Ga2AlP3 [P3m1] by GGA-PBEsol → entropy at 298.15 K 148.14 J/(mol K)
TiTaC2 [P4/mmm] by GGA-PBEsol → entropy at 298.15 K 64.48 J/(mol K)
Ru<sub>2</sub>IrNi [P-6m2] by GGA-PBEsol → entropy at 298.15 K 122.24 J/(mol K)
TaN [P6<sub>3</sub>/mmc] by PET-OMAD-S (machine-learned potential) → entropy at 298.15 K 38.80 J/(mol K) [measured: TaN (phase not stated): standard entropy 42.7 J/(mol K) (298 K)]